Calculated properties

DFT (r2SCAN) run on monoclinic SnCu2S3 finished: interband contribution to ε2 at 0.5 eV = 5.1, interband contribution to ε2 at 0.75 eV = 6.2, interband contribution to ε2 at 1 eV = 6.8, interband contribution to ε2 at 1.25 eV = 7.6, interband contribution to ε2 at 1.5 eV = 7.2, interband contribution to ε2 at 2 eV = 5.9